{"compound": "Pt-Ag-Ga compound Pt2AgGa", "space_group": "P4/mmm", "method": "r²SCAN, from the Fermi surface", "average plasma frequency [eV]": 6.96}
{"compound": "Ti-Ru compound Ti3Ru", "space_group": "Immm", "method": "r²SCAN, from the Fermi surface", "average plasma frequency [eV]": 3.94}
{"compound": "Ru3Si (ruthenium silicide)", "space_group": "P4/mmm", "method": "r²SCAN, from the Fermi surface", "average plasma frequency [eV]": 5.86}